Calculated properties

- Cs2CuAlCl6 (space group P-1, #2): HSE06 volume of the unit cell 708.8 Å³, number of atoms in the cell 20
- Mn7Ge (space group Fm-3m, #225): PBEsol (remark: doubtful) volume of the unit cell (Z = 4) 355.7 Å³
- Ca2Mn9O13 (space group P-1, #2): r2SCAN+U volume of the unit cell 268.3 Å³, number of atoms in the cell 24
- KTeF7 (space group Cmcm, #63): r2SCAN volume of the unit cell 644.0 Å³, number of atoms in the cell 36, volume per atom 17.89 Å³
- CuPd3Ni4 (space group R-3m, #166): MACE-MPA-0 (machine-learned potential) volume of the unit cell (hexagonal axes) 310.4 Å³, number of formula units Z 3
- simple hexagonal tin: HSE06 volume of the unit cell 27.31 Å³, number of atoms in the cell 1
- ordered TaVGe0.5Si0.5 (space group P4mm, #99): r2SCAN volume of the unit cell 88.99 Å³, number of atoms in the cell 6, volume per atom 14.83 Å³
- FePS4 (space group C2/m, #12): r2SCAN+rVV10 volume of the unit cell (24 atoms) 494.2 Å³
- LiNbCoAl (space group F-43m): r2SCAN volume of the unit cell 207.2 Å³, number of atoms in the cell 16, volume per atom 12.95 Å³
- LiPa3U3S8 (space group R-3m, #166): r2SCAN volume of the unit cell (hexagonal axes) 1020 Å³, number of atoms in the cell 45
- PbGe4 (space group R-3m, #166): r2SCAN volume of the unit cell (hexagonal axes, 30 atoms) 779.8 Å³
- EuF3 (space group Pnma): AM05 volume of the unit cell (16 atoms) 203.8 Å³, volume per atom 12.74 Å³
- TaRhCoZn (space group F-43m, #216): r2SCAN volume of the unit cell (16 atoms) 223.5 Å³
- CdMg3Te4 (space group R3m): AM05 volume of the unit cell (hexagonal axes) 816.6 Å³, number of atoms in the cell 24, volume per atom 34.02 Å³
- ZrW2PtS8 (space group P3m1, #156): r2SCAN+rVV10 volume of the unit cell 233.2 Å³, number of atoms in the cell 12
- HfRh2Cu (space group Fm-3m, #225): PBEsol volume of the unit cell (16 atoms) 233.4 Å³
- FeAlO4 (space group P2_1/c, #14): r2SCAN (remark: not the ground state) volume of the unit cell (12 atoms) 107.4 Å³, volume per atom 8.952 Å³
- C8H16CuN4O2 (space group P-1, #2): r2SCAN+rVV10 volume of the unit cell (Z = 2) 529.5 Å³, volume per atom 8.540 Å³
- ordered Na0.75Li1.25Se (space group P-43m, #215): r2SCAN+D3(BJ) volume of the unit cell (12 atoms) 246.8 Å³
- Sn2GeSi3N8 (space group Cc): r2SCAN volume of the unit cell (56 atoms) 709.1 Å³
- YBiSnO6 (space group P-31c, #163): r2SCAN+rVV10 volume of the unit cell (18 atoms) 244.8 Å³, volume per atom 13.60 Å³
- CoIn2 (space group I4/mmm, #139): PBE volume of the unit cell 115.1 Å³, number of formula units Z 2
- Cd3Sb2 (space group P-3m1): SCAN volume of the unit cell 133.7 Å³, number of atoms in the cell 5, volume per atom 26.73 Å³
- MnRhCoAl (space group F-43m): HSE06 volume of the unit cell (16 atoms) 213.4 Å³
- Cu3(PO4)2 (copper phosphate) (space group P2_1/c, #14): r2SCAN+U volume of the unit cell 273.5 Å³, number of atoms in the cell 26
- CaGa2 (space group Fd-3m): PET-OMat-S (machine-learned potential) volume of the unit cell 510.4 Å³, number of atoms in the cell 24
- FeTi2Te4 (space group C2/m, #12): PBEsol volume of the unit cell 294.8 Å³, number of formula units Z 2
- D023 hafnium trialuminide: WC volume of the unit cell 269.1 Å³, number of atoms in the cell 16, volume per atom 16.82 Å³
- diaspore (aluminium oxyhydroxide) (space group Pnma, #62): r2SCAN+rVV10 volume of the unit cell 116.8 Å³, number of atoms in the cell 16, volume per atom 7.300 Å³
- full-Heusler Co2MnGe: PBE0 volume of the unit cell (Z = 4) 201.6 Å³
- Y3Al2GaO9 (space group P-3m1, #164): MACE-MPA-0 (machine-learned potential) volume of the unit cell (15 atoms) 159.2 Å³
- KHSO4 (space group P212121): r2SCAN+rVV10 volume of the unit cell 366.5 Å³, number of formula units Z 4